| compound | system | functional | remark | ZPL position for hole capture by a center of charge 0 [eV] | Franck–Condon relaxation energy on hole trapping by the 0 charge state [eV] | free-to-bound emission peak (radiative hole capture, initial q = 0) [eV] | full width at half maximum of the emission band at 300 K for hole capture at charge 0 [eV] |
|---|---|---|---|---|---|---|---|
| kotoite (Mg3(BO3)2) | point defect B_i | r²SCAN with HSE06 band edges | further charges may be stable | 3.86 | 1.23 | 2.62 | 0.94 |